SiTe2 (space group P6_3/mmc) by RPA@r2SCAN -> energy relative to the octahedral (1T) structure 252.1 meV/atom